Computed values

DFT-r2SCAN predicts that LaPt4CuGa2 (R-3m) has a formation energy per atom of -0.78 eV/atom.

As measured, BeI2 (phase not stated) has a formation enthalpy of -192.5 kJ/mol, or -0.665 eV/atom (298.15 K). HSE06+D3 gives BeI2 (Ibam) a formation energy per atom of -0.60 eV/atom.

DFT-r2SCAN predicts that MgGa2SnN4 (Pc) has a formation energy per atom of -0.55 eV/atom.

r2SCAN+rVV10 gives Na3Nd2PaTe6 (C2/m) a formation energy per atom of -1.40 eV/atom.

r2SCAN+rVV10 gives Ba2(CN2)BrCl (Cm) a formation energy per atom of -1.77 eV/atom.

DFT-PBEsol gives Pb2Zn2SSe3 (P3m1) a formation energy per atom of -0.44 eV/atom.

Measurements on Au3Hg (phase not stated) find a formation enthalpy of -2.5 kJ/mol, or -0.0065 eV/atom. DFT-PBEsol gives Au3Hg (Pm-3m) a formation energy per atom of 0.01 eV/atom.

DFT-r2SCAN predicts that Ti4Cd3 (I4/mmm) has a formation energy per atom of -0.08 eV/atom.

DFT-r2SCAN gives Sc2NiRu (Fm-3m) a formation energy per atom of -0.58 eV/atom.

RPA@r2SCAN predicts that SiGeS2Se2 (P-3m1) (remark: doubtful: it includes the strain energy of another functional's geometry) has a formation energy per atom of -0.37 eV/atom.

SCAN predicts that HgIn2Se4 (I-4) has a formation energy per atom of -0.53 eV/atom.

MS2 gives K2AgI2Br (Immm) (remark: doubtful: it includes the strain energy of another functional's geometry) a formation energy per atom of -1.21 eV/atom.